| Formula | Symmetry | Method | Bulk modulus [GPa] |
|---|---|---|---|
| Bi2ZnSe4 | C2/m | r2SCAN+rVV10 | 36 |